First-principles data

| Formula | Symmetry | Case | Theory | Remark | Result |
|---|---|---|---|---|---|
| MgPbSeTe | #160 | - | PET-MAD-S 1.6 (machine-learned potential) | - | volume 27.8 Å³ per atom |
| non-crystalline Sb47Se53 | - | - | r2SCAN with HSE06's shift | a learned potential made the glass | refractive index at 1550 nm 3.583 |
| Ni9FeV2 | #123 | - | r2SCAN | - | volume 10.9 Å³ per atom |
| ordered Ga0.5Al0.5P0.25Sb0.75 | #160 | - | r2SCAN | - | lowest optical phonon at the zone centre (negative if imaginary) 42.90 cm⁻¹ |
| Fr2LiLuCl6 | Fm-3m | - | HSE06 | - | computed band gap 6.77 eV |
| Ir9Sc2Y | #166 | - | r2SCAN | - | reflectance (450 nm) 62 %; reflectance (550 nm) 65 %; reflectance (633 nm) 64 %; reflectance (650 nm) 65 % |
| GaPd6Fe2 | #69 | - | r2SCAN | - | states at the Fermi level per eV per atom of its element (Fe 3d) 0.78; states at the Fermi level per eV per atom of its element (Pd 4d) 0.26; states at the Fermi level per eV per atom of its element (Ga 4s) 0.069; states at the Fermi level per eV per atom of its element (Ga 4p) 0.31 |
| non-crystalline 88.9TiO2-11.1Nb2O5 (mol%) | - | - | r2SCAN+rVV10 | a learned potential made the glass; this method failed its lab check; its conductivities tend to be low | Allen-Feldman thermal conductivity (100 K) 0.513 W/(m K); Allen-Feldman thermal conductivity (150 K) 0.750 W/(m K); Allen-Feldman thermal conductivity (200 K) 0.922 W/(m K); Allen-Feldman thermal conductivity (250 K) 1.05 W/(m K); Allen-Feldman thermal conductivity (400 K) 1.25 W/(m K); Allen-Feldman thermal conductivity (500 K) 1.31 W/(m K) |
| ordered Sr0.2Ca0.8Se | #12 | at 300 K | r2SCAN+rVV10 | - | cubic forces at classical thermal displacements percent of harmonic 18; four phonon percent of heat carrying phonons scattering 10; tunnelling percent of conductivity 3 |
| Ag2CdZn3Ga2S8 | P1 | +1.5% uniaxial strain along [010] | HSE06 | - | computed smallest direct gap 2.691 eV |
| Ag2MgSiSe4 | #82 | - | HISS | - | lowest optical phonon at the zone centre (negative if imaginary) 31.08 cm⁻¹ |
| junction between Al0.375In0.625P and Ga0.9375Al0.0625As, pseudomorphic on In0.0625Ga0.9375As(001) | - | - | HSE06 + SOC | - | electron barrier from the first layer into the second -0.310 eV; hole barrier from the first layer into the second -0.602 eV; computed first layer's gap 2.228 eV; computed second layer's gap 1.316 eV |